BaCdGaGe2 (space group I-4m2) by rev-vdW-DF2 (remark: doubtful: it includes the strain energy of another functional's geometry) => formation energy -0.35 eV per atom
NiCo3GeSi3 (space group R3, No. 146) by DFT-PBEsol => formation energy -0.57 eV per atom
Sr2Pt3AuSn4 (space group P-4m2, No. 115) by DFT-r2SCAN => formation energy -0.79 eV per atom
Ti5CuZn2 (space group I4/mmm, No. 139) by DFT-r2SCAN => formation energy -0.10 eV per atom
Mn4SiO10 (space group P-421m, No. 113) by r2SCAN+U => formation energy -2.06 eV per atom
Ag8Cd3Sn4VSe12S4 (space group Cm, No. 8) by r2SCAN+rVV10 => formation energy -0.39 eV per atom
ZnIn2Se2S2 (space group C2, No. 5) by r2SCAN+rVV10 => formation energy -0.77 eV per atom
Rh3AuAl4 (space group P4/mmm, No. 123) by DFT-r2SCAN => formation energy -0.94 eV per atom